DFT results

hexagonal Ga3Zr5O [P6_3/mcm] by DFT (r2SCAN) -> states at the Fermi level per eV per atom of its element (Zr 4d) 0.79, states at the Fermi level per eV per atom of its element (Ga 4s) 0.008, states at the Fermi level per eV per atom of its element (Ga 4p) 0.21, states at the Fermi level per eV per atom of its element (O 2p) 0.11
tetragonal ZnAu3Mg2 [P4/mmm] by DFT (r2SCAN) -> states at the Fermi level per eV per atom of its element (Au 5d) 0.048, states at the Fermi level per eV per atom of its element (Zn 3d) 0.004
rhombohedral Sn2Zn2Ni3 [R3m] by DFT (r2SCAN) -> states at the Fermi level per eV per atom of its element (Ni 3d) 0.58, states at the Fermi level per eV per atom of its element (Zn 3d) 0.011, states at the Fermi level per eV per atom of its element (Sn 5s) 0.073, states at the Fermi level per eV per atom of its element (Sn 5p) 0.44
orthorhombic CoTaHf [Ima2] by DFT (r2SCAN) -> states at the Fermi level per eV per atom of its element (Hf 5d) 0.79, states at the Fermi level per eV per atom of its element (Ta 5d) 0.91, states at the Fermi level per eV per atom of its element (Co 3d) 0.69
Sc5Ti3N8 [R-3m] by DFT (r2SCAN) -> states at the Fermi level per eV per atom of its element (Sc 3d) 0.24, states at the Fermi level per eV per atom of its element (Ti 3d) 0.80, states at the Fermi level per eV per atom of its element (N 2p) 0.081
orthorhombic AlW2V [Ama2] by DFT (r2SCAN) -> states at the Fermi level per eV per atom of its element (V 3d) 0.84, states at the Fermi level per eV per atom of its element (W 5d) 0.30, states at the Fermi level per eV per atom of its element (Al 3p) 0.11
tetragonal La2H5 [I4_1/amd] by DFT (r2SCAN) -> states at the Fermi level per eV per atom of its element (La 5d) 0.45, states at the Fermi level per eV per atom of its element (La 4f) 0.083, states at the Fermi level per eV per atom of its element (H 1s) 0.007
monoclinic Zn2Nb3Ti2 [C2/m] by DFT (r2SCAN) -> states at the Fermi level per eV per atom of its element (Ti 3d) 1.19, states at the Fermi level per eV per atom of its element (Nb 4d) 0.89, states at the Fermi level per eV per atom of its element (Zn 3d) 0.018
ZrCrMn [Pm] by DFT (r2SCAN) -> states at the Fermi level per eV per atom of its element (Zr 4d) 0.77, states at the Fermi level per eV per atom of its element (Cr 3d) 0.53, states at the Fermi level per eV per atom of its element (Mn 3d) 0.38
tetragonal AlGaCr [P4_2/mmc] by DFT (r2SCAN) -> states at the Fermi level per eV per atom of its element (Cr 3d) 0.84, states at the Fermi level per eV per atom of its element (Ga 4s) 0.054, states at the Fermi level per eV per atom of its element (Ga 4p) 0.27, states at the Fermi level per eV per atom of its element (Al 3p) 0.21
tetragonal RuCo2Mn [P4/mmm] by DFT (r2SCAN) -> states at the Fermi level per eV per atom of its element (Mn 3d) 0.18, states at the Fermi level per eV per atom of its element (Co 3d) 0.63, states at the Fermi level per eV per atom of its element (Ru 4d) 0.85
Ba4PtGa3 [Pmm2] by DFT (r2SCAN) -> states at the Fermi level per eV per atom of its element (Ba 5d) 0.98, states at the Fermi level per eV per atom of its element (Pt 5d) 0.31, states at the Fermi level per eV per atom of its element (Ga 4s) 0.027, states at the Fermi level per eV per atom of its element (Ga 4p) 0.93
monoclinic Y4GeBiTe2 [P2/m] by r2SCAN+rVV10 -> states at the Fermi level per eV per atom of its element (Y 4d) 0.43, states at the Fermi level per eV per atom of its element (Ge 4s) 0.002, states at the Fermi level per eV per atom of its element (Ge 4p) 0.072, states at the Fermi level per eV per atom of its element (Bi 6s) 0.002, states at the Fermi level per eV per atom of its element (Bi 6p) 0.074, states at the Fermi level per eV per atom of its element (Te 5s) 0.003
rhombohedral BiSc2S [R3m] by DFT (r2SCAN) -> states at the Fermi level per eV per atom of its element (Sc 3d) 1.09, states at the Fermi level per eV per atom of its element (Bi 6s) 0.009, states at the Fermi level per eV per atom of its element (Bi 6p) 0.52, states at the Fermi level per eV per atom of its element (S 3p) 0.046
Zr2TaSe6 [C2/m] by r2SCAN+rVV10 -> states at the Fermi level per eV per atom of its element (Zr 4d) 0.50, states at the Fermi level per eV per atom of its element (Ta 5d) 1.00, states at the Fermi level per eV per atom of its element (Se 4p) 0.11
orthorhombic In3Zr3Sc2 [Pmmm] by DFT (r2SCAN) -> states at the Fermi level per eV per atom of its element (Sc 3d) 0.93, states at the Fermi level per eV per atom of its element (Zr 4d) 1.13, states at the Fermi level per eV per atom of its element (In 5s) 0.017, states at the Fermi level per eV per atom of its element (In 5p) 0.30